crystal	space group	system	functional	result
ZnBe2Se3	Cc	Gd on Zn's site	r2SCAN with HSE06 band edges	zero-phonon line for hole capture in charge state 0 2.80 eV; d$_{FC}$ (hole capture, initial charge state 0) 0.18 eV; mean phonon energy of the q → q + 1 hole-capture transition with q = 0 45 meV; S (Huang–Rhys, lower bound) for h⁺ capture at q = 0 4.1; crossing-point barrier for nonradiative multiphonon hole capture by the center in charge state 0 9.36 eV; PL band maximum ħω_max for radiative capture of a VBM hole in charge state 0 2.62 eV
clinopyroxene MgGeO$_3$	-	$\mathrm{F_{O}}$, 8f (0.12, 0.26, 0.12)	r2SCAN with HSE06 band edges	zero-phonon line for hole capture in charge state 0 3.73 eV; d$_{FC}$ (hole capture, initial charge state 0) 1.89 eV; mean phonon energy of the q → q + 1 hole-capture transition with q = 0 59 meV; S (Huang–Rhys, lower bound) for h⁺ capture at q = 0 32.1; crossing-point barrier for nonradiative multiphonon hole capture by the center in charge state 0 0.45 eV; PL band maximum ħω_max for radiative capture of a VBM hole in charge state 0 1.84 eV
ordered Hf$_{0.25}$Ti$_{0.75}$O$_2$	P$\bar{1}$	$\mathrm{O_{i}}$	r2SCAN with HSE06 band edges	ZPL of the conduction-band-to-defect transition (initial charge state -1) 2.26 eV; Franck–Condon shift for electron capture at charge -1 1.40 eV; average phonon energy for electron capture in charge state -1 59 meV; Huang–Rhys factor S (lower bound, electron capture, q = -1) 23.6; classical barrier for electron capture by multiphonon emission at a center of charge -1 0.13 eV; emission peak energy for radiative electron capture in charge state -1 0.86 eV
PbAs2O6	P-31m	N on O's site	r2SCAN with HSE06 band edges	ZPL of the conduction-band-to-defect transition (initial charge state 0) 2.72 eV; Franck–Condon shift for electron capture at charge 0 1.21 eV; average phonon energy for electron capture in charge state 0 57 meV; Huang–Rhys factor S (lower bound, electron capture, q = 0) 21.2; classical barrier for electron capture by multiphonon emission at a center of charge 0 0.47 eV; emission peak energy for radiative electron capture in charge state 0 1.50 eV